phonons alone in r2SCAN, at 300 K predicts that Nb4Ru (#166) has an electron λ_mfp (300 K, r2SCAN) of 10.9 nm.